DFT results

Q: What does r²SCAN give for Cu2 S3 Sn1 (Cmc21, orthorhombic)?
A: The electric field gradient (EFG) Vzz at copper nuclei is 3.17 ×10²¹ V/m², the EFG asymmetry parameter η at the Cu site is 0.10, the absolute value of eQV_zz/h at the copper nucleus is 16.9 MHz, the Cu NQR frequency ν_NQR (highest line) is 8.46 MHz, the electric field gradient (EFG) Vzz at tin nuclei is -11.5 ×10²¹ V/m² and the EFG asymmetry parameter η at the Sn site is 0.72.

Q: What does WC give for Ir1 Si1 V1 (P-62m, hexagonal)?
A: The total magnetic moment per atom is 0.39 Bohr magnetons per atom.

Q: What does r²SCAN give for Cl6 Nb1 V1 (Fm-3m, cubic)?
A: The formation enthalpy is -1.41 eV/atom.

Q: What does r²SCAN give for ZnGa4Al15 (P4/mmm)?
A: The Al 3p PDOS per atom integrated over occupied states is 2.0 and the aluminum 3p band centre (filled states only, Fermi level at zero) is -4.70 eV.